DFT results

revPBE run on filled skutterudite LaRu4P12 finished: cell volume (34 atoms) = 538.9 Å³
DFT (r2SCAN) run on Sr2ZrO4 (Pbam) finished: cell volume (Z = 2) = 209.7 Å³